DFT results

Calculations on Zr2Co21B6 in Fm-3m with r2SCAN yield an energy above the hull (EAH) of 55 meV atom⁻¹, a cohesive energy of 5.30 eV/atom, an electronic DOS g(EF) of 0.97 per eV per atom, a band value of the electronic specific heat coefficient of 66.1 mJ/(mol K²) and a ρ of 8.42 g/cc.
With r²SCAN+rVV10, we obtain for Ac2Rh2I in P-6m2 an energy above the hull (EAH) of 0.0 meV atom⁻¹, a cohesive energy of 5.18 eV/atom, an electronic DOS g(EF) of 0.60 per eV per atom, a band value of the electronic specific heat coefficient of 7.10 mJ/(mol K²), a ρ of 8.58 g/cc and a formation energy with SOC of -1.012 eV/atom.
With r²SCAN+rVV10, we obtain for Ce2SBr2 in R-3m an energy above the hull (EAH) of 0.0 meV atom⁻¹, a cohesive energy of 5.10 eV/atom, an electronic DOS g(EF) of 0.54 per eV per atom, a band value of the electronic specific heat coefficient of 6.35 mJ/(mol K²) and a ρ of 5.36 g/cc.
With r2SCAN, we obtain for UPd2Sn in Pnma an energy above the hull (EAH) of 33 meV atom⁻¹, a cohesive energy of 4.78 eV/atom, an electronic DOS g(EF) of 0.77 per eV per atom, a band value of the electronic specific heat coefficient of 7.28 mJ/(mol K²), a ρ of 11.63 g/cc and a formation energy with SOC of -0.546 eV/atom. Experiment gives UPd2Sn (Pnma) a Sommerfeld coefficient of 80 mJ/(mol K²) (YPd2Si type, low-temperature C/T, lowest T or extrapolated to 0 K).
Calculations on LaRh4Ge6 in I-42m with r2SCAN yield an energy above the hull (EAH) of 44 meV atom⁻¹, a cohesive energy of 5.08 eV/atom, an electronic DOS g(EF) of 0.31 per eV per atom, a band value of the electronic specific heat coefficient of 8.1 mJ/(mol K²) and a ρ of 8.32 g/cc.
With r2SCAN, we obtain for HfPd9Bi2 in P4/mmm an energy above the hull (EAH) of 20 meV atom⁻¹, a cohesive energy of 4.42 eV/atom, an electronic DOS g(EF) of 0.63 per eV per atom, a band value of the electronic specific heat coefficient of 17.9 mJ/(mol K²), a ρ of 12.81 g/cc and a formation energy with SOC of -0.405 eV/atom.
With r2SCAN, we obtain for Ca2Pt6GeAs in Pmmn an energy above the hull (EAH) of 60 meV atom⁻¹, a cohesive energy of 5.27 eV/atom, an electronic DOS g(EF) of 0.46 per eV per atom, a band value of the electronic specific heat coefficient of 10.8 mJ/(mol K²), a ρ of 11.82 g/cc and a formation energy with SOC of -0.727 eV/atom.
With r2SCAN, we obtain for Fe3Rh2 in C2/m an energy above the hull (EAH) of 78 meV atom⁻¹, a cohesive energy of 5.11 eV/atom, an electronic DOS g(EF) of 0.54 per eV per atom, a band value of the electronic specific heat coefficient of 6.35 mJ/(mol K²) and a ρ of 9.51 g/cc.
Calculations on ScAgZn14 in Amm2 with r2SCAN yield an energy above the hull (EAH) of 101 meV atom⁻¹, a cohesive energy of 1.76 eV/atom, an electronic DOS g(EF) of 0.30 per eV per atom, a band value of the electronic specific heat coefficient of 11.2 mJ/(mol K²) and a ρ of 7.30 g/cc.
Calculations on BaEuAsI in R3m with r²SCAN+rVV10 yield an energy above the hull (EAH) of 17 meV atom⁻¹, a cohesive energy of 3.98 eV/atom, an electronic DOS g(EF) of 0.29 per eV per atom, a band value of the electronic specific heat coefficient of 2.76 mJ/(mol K²), a ρ of 5.56 g/cc and a formation energy with SOC of -1.693 eV/atom.
With r²SCAN+rVV10, we obtain for BiSbAs2 in R3m an energy above the hull (EAH) of 38 meV atom⁻¹, a cohesive energy of 2.86 eV/atom, an electronic DOS g(EF) of 0.16 per eV per atom, a band value of the electronic specific heat coefficient of 1.48 mJ/(mol K²), a ρ of 7.09 g/cc and a formation energy with SOC of 0.033 eV/atom.
With r2SCAN, we obtain for Pd9CuIn2 in P4/mmm an energy above the hull (EAH) of 38 meV atom⁻¹, a cohesive energy of 4.13 eV/atom, an electronic DOS g(EF) of 0.79 per eV per atom, a band value of the electronic specific heat coefficient of 22.3 mJ/(mol K²) and a ρ of 11.26 g/cc.
With r2SCAN, we obtain for Ra2CaPtO6 in Fm-3m an energy above the hull (EAH) of 0.0 meV atom⁻¹, a cohesive energy of 4.90 eV/atom, an electronic DOS g(EF) of 0.24 per eV per atom, a band value of the electronic specific heat coefficient of 5.7 mJ/(mol K²), a ρ of 8.56 g/cc and a formation energy with SOC of -2.145 eV/atom.
Calculations on UCrGa2 in P21/m with r2SCAN yield an energy above the hull (EAH) of 96 meV atom⁻¹, a cohesive energy of 3.85 eV/atom, an electronic DOS g(EF) of 0.34 per eV per atom, a band value of the electronic specific heat coefficient of 3.24 mJ/(mol K²), a ρ of 10.49 g/cc and a formation energy with SOC of -0.189 eV/atom.
With r2SCAN, we obtain for ScZr2Ru5B2 in P4/mbm an energy above the hull (EAH) of 33 meV atom⁻¹, a cohesive energy of 6.57 eV/atom, an electronic DOS g(EF) of 0.62 per eV per atom, a band value of the electronic specific heat coefficient of 14.7 mJ/(mol K²) and a ρ of 9.01 g/cc.
With r2SCAN, we obtain for CaYCu2 in P4/mmm an energy above the hull (EAH) of 63 meV atom⁻¹, a cohesive energy of 3.62 eV/atom, an electronic DOS g(EF) of 0.72 per eV per atom, a band value of the electronic specific heat coefficient of 6.76 mJ/(mol K²) and a ρ of 4.92 g/cc.
With r2SCAN, we obtain for Y6Zn2In in Immm an energy above the hull (EAH) of 19 meV atom⁻¹, a cohesive energy of 3.67 eV/atom, an electronic DOS g(EF) of 0.76 per eV per atom, a band value of the electronic specific heat coefficient of 16.20 mJ/(mol K²) and a ρ of 5.20 g/cc.
With r2SCAN, we obtain for cubic Laves phase LuFe2 an energy above the hull (EAH) of 5 meV atom⁻¹, a cohesive energy of 4.61 eV/atom, an electronic DOS g(EF) of 1.01 per eV per atom, a band value of the electronic specific heat coefficient of 7.17 mJ/(mol K²) and a ρ of 10.14 g/cc.
With r2SCAN, we obtain for NdCrB4 in Pbam an energy above the hull (EAH) of 0.0 meV atom⁻¹, an electronic DOS g(EF) of 0.05 per eV per atom, a band value of the electronic specific heat coefficient of 0.78 mJ/(mol K²), a ρ of 6.29 g/cc and a total magnetic moment μ_tot excluding 4f electrons of 0.00 μB per formula unit.
With r2SCAN, we obtain for Ra4GdIr3O12 in R-3m an energy above the hull (EAH) of 0.0 meV atom⁻¹, a cohesive energy of 5.43 eV/atom, an electronic DOS g(EF) of 0.35 per eV per atom, a band value of the electronic specific heat coefficient of 16.6 mJ/(mol K²), a ρ of 9.91 g/cc and a formation energy with SOC of -2.181 eV/atom.
With r²SCAN+U+rVV10, we obtain for Cs2TlMnCl6 in Fm-3m an energy above the hull (EAH) of 33 meV atom⁻¹, an electronic DOS g(EF) of 0.16 per eV per atom, a band value of the electronic specific heat coefficient of 3.7 mJ/(mol K²), a ρ of 4.15 g/cc and a formation energy with SOC of -1.727 eV/atom.
With r2SCAN, we obtain for Mg3Pt3Zn2 in Immm an energy above the hull (EAH) of 18 meV atom⁻¹, a cohesive energy of 3.86 eV/atom, an electronic DOS g(EF) of 0.25 per eV per atom, a band value of the electronic specific heat coefficient of 4.80 mJ/(mol K²), a ρ of 10.78 g/cc and a formation energy with SOC of -0.694 eV/atom.
With r2SCAN, we obtain for ZrTiPt in Imma an energy above the hull (EAH) of 30 meV atom⁻¹, a cohesive energy of 6.19 eV/atom, an electronic DOS g(EF) of 0.68 per eV per atom, a band value of the electronic specific heat coefficient of 4.80 mJ/(mol K²), a ρ of 10.35 g/cc and a formation energy with SOC of -0.843 eV/atom.
Calculations on Y2ScPd2 in P4/mbm with r2SCAN yield an energy above the hull (EAH) of 33 meV atom⁻¹, a cohesive energy of 4.82 eV/atom, an electronic DOS g(EF) of 0.75 per eV per atom, a band value of the electronic specific heat coefficient of 8.80 mJ/(mol K²) and a ρ of 6.36 g/cc.